Calculated properties

At the PBEsol+DMFT at 600 K with a fixed double counting level, the Ti-Pd-Cu compound Ti4PdCu (Cmmm, No. 65) shows a magnetic ions' share of the states at the poorer edge of the gap by DMFT, taken as 0 if there is no gap or a wide band sets it of 0.00 % and an electronic heat capacity coefficient by DMFT of 8.64 mJ/(mol K²).

At the r²SCAN+rVV10 level, C3H9AlO9 (R-3, No. 148) shows an isochoric heat capacity (50 K) of 46 J/(mol K), an isochoric heat capacity (100 K) of 112 J/(mol K), an isochoric heat capacity (200 K) of 194 J/(mol K), an isochoric heat capacity (298 K) of 249 J/(mol K), an isochoric heat capacity (600 K) of 363 J/(mol K) and an isochoric heat capacity (1000 K) of 440 J/(mol K).

At the r²SCAN, harmonic level, magnesium zinc nitride (MgZn2N2) (P-3m1, No. 164) shows a ratio of the lowest phonon gap's upper edge to its lower (1 if there is no gap) by r2SCAN of 1, a zero-point energy by r2SCAN of 55.7 meV per atom and a vibrational entropy at 298 K by r2SCAN of 115.0 J/(mol K).

At the DFT (r2SCAN) level, the Mn-Cu-Au compound MnCu5Au6 (P2/m, No. 10) shows an energy above hull of 19 meV/atom, a cohesive energy of 3.70 eV/atom, a states at Fermi level of 0.30 per eV per atom, an unenhanced Sommerfeld coefficient of 8.4 mJ/(mol K²), a density of 14.49 g/cm³ and a formation energy with spin-orbit coupling of -0.108 eV/atom.

According to DFT (r2SCAN), iron nickel germanide (Fe2Ni8Ge) (C2/m, No. 12) has an energy above hull of 60 meV/atom, a cohesive energy of 4.69 eV/atom, a states at Fermi level of 0.70 per eV per atom, an unenhanced Sommerfeld coefficient of 18.1 mJ/(mol K²) and a density of 8.98 g/cm³.

According to r²SCAN+U, barium titanium tantalum oxide (Ba5Ti4TaO15) (Cmmm, No. 65) has an energy above hull of 3 meV/atom, a states at Fermi level of 0.09 per eV per atom, an unenhanced Sommerfeld coefficient of 5.5 mJ/(mol K²), a density of 6.60 g/cm³ and a formation energy with spin-orbit coupling of -3.401 eV/atom.

At the r²SCAN, quasi-harmonic to first order, at constant pressure, with the electrons' part, if any level, CsCl-type nickel monoaluminide (NiAl) shows a heat capacity at constant pressure at 300 K by r2SCAN of 45.8 J/(mol K). Measurements on it find a heat capacity of 10.984 cal/(mol K) (298 K).

According to r²SCAN+U, yttrium cobalt oxide (YCo3O6) (C2/m, No. 12) has a vibrational entropy (50 K) of 5 J/(mol K), a vibrational entropy (100 K) of 24 J/(mol K), a vibrational entropy (200 K) of 79 J/(mol K), a vibrational entropy (298 K) of 138 J/(mol K), a vibrational entropy (600 K) of 280 J/(mol K) and a vibrational entropy (1000 K) of 399 J/(mol K).

According to PBEsol+DMFT, MgTi2O4 (Fd-3m) has an electronic heat capacity coefficient γ of 19.404 mJ/(mol K²).

At the DFT (r2SCAN) level, the La-Ni-Al compound La2Ni3Al5 (Ibam, No. 72) shows an energy above hull of 102 meV/atom, a cohesive energy of 4.51 eV/atom, a states at Fermi level of 0.38 per eV per atom, an unenhanced Sommerfeld coefficient of 9.1 mJ/(mol K²) and a density of 5.39 g/cm³.

At the DFT (r2SCAN) level, epsilon-bismuth(III) oxide (Bi2O3) shows an isochoric heat capacity (50 K) of 33.0 J/(mol K), an isochoric heat capacity (100 K) of 58.5 J/(mol K), an isochoric heat capacity (200 K) of 88.5 J/(mol K), an isochoric heat capacity (298 K) of 104.0 J/(mol K), an isochoric heat capacity (600 K) of 118.5 J/(mol K) and an isochoric heat capacity (1000 K) of 122.5 J/(mol K). In the lab, Bi2O3 (monoclinic, P21/c) shows a heat capacity of 113.5 J/(mol K) (298 K).

According to DFT (LDA), titanium mononitride (TiN) has a mean linear thermal expansion coefficient at 300 K of 6.065 10⁻⁶/K, a mean Grüneisen parameter at 300 K of 1.759, a heat capacity at constant pressure at 300 K of 36.54 J/(mol K) and an entropy at 298.15 K of 28.22 J/(mol K). As measured, it has a linear thermal expansion coefficient of 9.3 10⁻⁶/K (cubic), a heat capacity of 8.86 cal/(mol K) (298.15 K, low-temperature calorimetry) and a standard entropy of 30.24 J/(mol K) (osbornite, 298 K).

According to r²SCAN+rVV10, Ba3In2As4 (C2/c) has an isochoric heat capacity (50 K) of 109.8 J/(mol K), an isochoric heat capacity (100 K) of 177.3 J/(mol K), an isochoric heat capacity (200 K) of 210.6 J/(mol K), an isochoric heat capacity (298 K) of 217.8 J/(mol K), an isochoric heat capacity (600 K) of 223.2 J/(mol K) and an isochoric heat capacity (1000 K) of 224.1 J/(mol K).

At the DFT (r2SCAN) level, Li3TaO4 (C2/m) shows a vibrational entropy (50 K) of 8.0 J/(mol K), a vibrational entropy (100 K) of 27.2 J/(mol K), a vibrational entropy (200 K) of 83.2 J/(mol K), a vibrational entropy (298 K) of 136.0 J/(mol K), a vibrational entropy (600 K) of 254.4 J/(mol K) and a vibrational entropy (1000 K) of 352.0 J/(mol K).

According to DFT (r2SCAN), Sc4MgCu (P4/mmm) has an energy above hull of 37 meV/atom, a cohesive energy of 3.70 eV/atom, a states at Fermi level of 0.73 per eV per atom, an unenhanced Sommerfeld coefficient of 10.26 mJ/(mol K²) and a density of 3.39 g/cm³.

According to DFT (r2SCAN), the Au-Zn compound Au5Zn2 (C2/c, No. 15) has an energy above hull of 17 meV/atom, a cohesive energy of 3.01 eV/atom, a states at Fermi level of 0.23 per eV per atom, an unenhanced Sommerfeld coefficient of 3.85 mJ/(mol K²), a density of 15.93 g/cm³ and a formation energy with spin-orbit coupling of -0.150 eV/atom.

According to r²SCAN+rVV10, barium indium bismuth antimonide (Ba2In2Bi2Sb) (C2/m, No. 12) has an energy above hull of 122 meV/atom, a cohesive energy of 3.16 eV/atom, a states at Fermi level of 0.29 per eV per atom, an unenhanced Sommerfeld coefficient of 4.83 mJ/(mol K²), a density of 7.05 g/cm³ and a formation energy with spin-orbit coupling of -0.650 eV/atom.

According to PBEsol+DMFT, the Co-Pt-Ni compound CoPt4Ni3 (I4/mmm, No. 139) has an electronic heat capacity coefficient γ of 72.416 mJ/(mol K²).

According to PET-OMAD-S (machine-learned potential), the Ta-Hf-W-Mo compound TaHfWMo (F-43m, No. 216) has a lowest optical phonon at the zone centre (negative if imaginary) of 117.6 cm⁻¹, a mean linear thermal expansion coefficient at 300 K of 7.290 10⁻⁶/K, a mean Grüneisen parameter at 300 K of 1.739, a heat capacity at constant pressure at 300 K of 97.40 J/(mol K) and an entropy at 298.15 K of 153.64 J/(mol K).

According to PBEsol+DMFT, the Ti-Co-Cu-Rh compound Ti2Co4CuRh (P4/mmm, No. 123) (superlattice with 2/2 periodicity) has an electronic heat capacity coefficient γ of 33.640 mJ/(mol K²).

According to PET-MAD, harmonic, at constant volume, on a structure that the potential relaxed and DFT didn't, Ba2Ge2Bi (C2/m, No. 12) has a harmonic heat capacity at 298 K by a learned potential of 122.0 J/(mol K).

According to r²SCAN+rVV10, barium lanthanum tin selenide (Ba2LaSnSe5) (Cmc2_1, No. 36) has an energy above hull of 41 meV/atom, a cohesive energy of 4.69 eV/atom, a states at Fermi level of 0.06 per eV per atom, an unenhanced Sommerfeld coefficient of 1.35 mJ/(mol K²), a density of 5.46 g/cm³ and a formation energy with spin-orbit coupling of -1.838 eV/atom.

At the DFT (r2SCAN) level, the La-Ga compound La5Ga4 (C2/m, No. 12) shows an energy above hull of 28 meV/atom, a cohesive energy of 4.05 eV/atom, a states at Fermi level of 0.75 per eV per atom, an unenhanced Sommerfeld coefficient of 15.93 mJ/(mol K²) and a density of 6.28 g/cm³.

At the PBEsol+DMFT level, Nb2CP2 (C2/m, No. 12) shows an electronic heat capacity coefficient γ of 3.655 mJ/(mol K²).